Ca11Te9Br4 (C2/m) / r²SCAN+rVV10 / total spin moment 0.00 μB/formula unit
BeMgO2 (Pna21) / DFT-r2SCAN / total spin moment 0.00 μB/formula unit
NaBa2ReO6 (R-3) / DFT-PBE / total spin moment 0.00 μB/formula unit
BeZr3Sc3P2 (P-62m) / DFT-r2SCAN / total spin moment 2.2 μB/formula unit
Mn2MgLiGeAs (P4mm) / DFT-PBEsol / total spin moment 0.00 μB/formula unit
TiGe3O8 (Immm) / DFT-r2SCAN / total spin moment 0.00 μB/formula unit
Fe2Sb3 (R-3c) / DFT (LDA) / total spin moment 0.32 μB/formula unit
MgFeCl5 (C2/c) / r²SCAN+U+rVV10 / total spin moment 0.00 μB/formula unit
ScZr3C3O (Amm2) / DFT-r2SCAN / total spin moment 0.00 μB/formula unit
Fe4N (Pm-3m) / DFT-PBEsol / total spin moment 7.91 μB/formula unit
LiScS2 (P3m1) / r²SCAN+rVV10 / total spin moment 0.00 μB/formula unit
Cs3SeS4 (P-1) / r²SCAN+rVV10 / total spin moment 0.00 μB/formula unit
Nb4NiRu5 (C2/m) / DFT-r2SCAN / total spin moment 0.00 μB/formula unit
Al2InN3 (Cmc21) / r²SCAN+rVV10 / total spin moment 0.00 μB/formula unit
SnGeO4 (I41/a) / DFT-r2SCAN / total spin moment 0.00 μB/formula unit
Heusler Ni2MnSb / rSCAN / total spin moment 4.29 μB/formula unit
Pt2CoSc3 (P4/mmm) / DFT-PBEsol (remark: another spin order may be lower) / total spin moment 0.52 μB/formula unit
GaPt3Ca2 (R-3m) / DFT-r2SCAN / total spin moment 0.00 μB/formula unit
MoSr3O6 (R-3) / r²SCAN+rVV10 / total spin moment 0.00 μB/formula unit
TlTa6Se8 (P-6) / DFT-r2SCAN / total spin moment 0.00 μB/formula unit
Ti3B4C (P63/mmc) / DFT-r2SCAN / total spin moment 0.00 μB/formula unit
Pu3ZnBa4O12 (P-1) / DFT-r2SCAN / total spin moment 0.00 μB/formula unit
Sr2GeO4 (P-3m1) / DFT-r2SCAN / total spin moment 0.00 μB/formula unit
FeAg2I4 (I-42m) / DFT-r2SCAN / total spin moment 0.00 μB/formula unit
Sc11Ni4Cu9 (Cmmm) / r²SCAN+rVV10 / total spin moment 0.00 μB/formula unit
CaRh4Ge2 (P42/mnm) / DFT-r2SCAN / total spin moment 0.00 μB/formula unit
La3Si2 (P4/mbm) / HSE06+D3 / total spin moment 0.6 μB/formula unit
galena (PbS) (Fm-3m) / DFT-r2SCAN / total spin moment 0.00 μB/formula unit
Pd3Cs2 (R-3m) / DFT-r2SCAN / total spin moment 0.00 μB/formula unit
CoMnP8 (C2/c) / DFT-PBEsol / total spin moment 0.00 μB/formula unit
TiCa2NaO4 (Cmmm) / DFT-r2SCAN / total spin moment 0.00 μB/formula unit
NpOI (P4/nmm) / r²SCAN+D3(BJ) (remark: other calculations of this phase find no net moment) / total spin moment 4.00 μB/formula unit